Compound  Symmetry  Functional  Magnetic moment [μB/atom]
Ta2CrFe  Fm-3m  DFT (r2SCAN)  0.00
Zr2CS MAX phase  P63/mmc  DFT (PBEsol)  0.00
Fe<sub>4</sub>O<sub>3</sub>F<sub>5</sub>  Cmcm, no. 63  r2SCAN+U  0.08
gold indium molybdenum sulfide AuInMoS<sub>4</sub>  P2<sub>1</sub>/c, no. 14  r2SCAN+rVV10  0.00